DFT results

compound; space group; theory; remark; result
Cs3Tm2BiTe6; C2/m; r²SCAN+rVV10; 4f levels left out; "energy above the ground-state hull 3 meV/atom; mass per unit volume 6.11 g cm⁻³; formation energy with SOC -1.304 eV/atom"
Ba₃Ca₂(PO₄)₃F; P6₃/m; r2SCAN; -; "energy above the ground-state hull 28 meV/atom; energy of cohesion 5.85 eV/atom; mass per unit volume 4.24 g cm⁻³"
C12H13CdNO6S2; P21; r²SCAN+rVV10; -; "energy above the ground-state hull 220 meV/atom; energy of cohesion 4.75 eV/atom; mass per unit volume 2.04 g cm⁻³"
CuGaF6; R-3; r2SCAN; -; "energy above the ground-state hull 21 meV/atom; energy of cohesion 3.76 eV/atom; mass per unit volume 4.62 g cm⁻³"
Li3Cr2PuSe6; C2/m; r2SCAN; -; "energy above the ground-state hull 34 meV/atom; energy of cohesion 3.81 eV/atom; mass per unit volume 5.74 g cm⁻³; formation energy with SOC -1.289 eV/atom"
C₆H₁₀O₅; P2₁; r²SCAN+rVV10; -; "energy above the ground-state hull 202 meV/atom; energy of cohesion 4.55 eV/atom; mass per unit volume 1.60 g cm⁻³"
ThZrF₈; P2₁/c; r2SCAN; -; "energy above the ground-state hull 0.0 meV/atom; energy of cohesion 6.12 eV/atom; mass per unit volume 5.53 g cm⁻³; formation energy with SOC -4.255 eV/atom"
Na₂Rh₂ZrO₆; C2/m; r2SCAN; -; "energy above the ground-state hull 74 meV/atom; energy of cohesion 5.18 eV/atom; mass per unit volume 5.43 g cm⁻³"